{"formula": "VCo2", "sg": "Immm, No. 71", "xc": "MACE-MPA-0 (machine-learned potential)", "E_form [eV per atom]": -0.07}
{"formula": "NbRu2Pt", "sg": "P4/mmm, No. 123", "xc": "r²SCAN", "E_form [eV per atom]": -0.45}
{"formula": "AgFe2I2Br6", "sg": "P-1", "xc": "r2SCAN+U+rVV10", "E_form [eV per atom]": -0.45}
{"formula": "LiNpBr5", "sg": "C2/c, No. 15", "xc": "r2SCAN+rVV10", "E_form [eV per atom]": -1.60}
{"formula": "ScGa2O2", "sg": "R-3m", "xc": "r²SCAN", "E_form [eV per atom]": -2.09}
{"formula": "Hf2AuAl", "sg": "Amm2, No. 38", "xc": "r²SCAN", "E_form [eV per atom]": -0.48}
{"formula": "CaCuGa2Si", "sg": "Imm2, No. 44", "xc": "mBEEF", "remark": "doubtful: it includes the strain energy of another functional's geometry", "E_form [eV per atom]": -0.37}
{"formula": "BeNH", "sg": "P4/nmm", "xc": "vdW-DF-cx", "E_form [eV per atom]": -0.84}